Task: estimate the PBEsol result for Sr3TiAl2O9 (space group P-3m1, #164).
Answer: lowest Γ-point phonon frequency excluding acoustic modes (imaginary reported as negative) 125.8 cm⁻¹